Computed values

Task: estimate the r2SCAN with spin–orbit coupling result for ordered Cd0.5Zn0.5Te0.75Se0.25 in C2.
Answer: S (undoped, 600 K) -664 μV/K and S (undoped, 900 K) -436 μV/K

Task: estimate the DFT-r2SCAN result for YbAu2 in I4/mmm.
Answer: worst-axis resistivity scaling figure of merit ρ0 × λ 15.7 ×10⁻¹⁶ Ω m²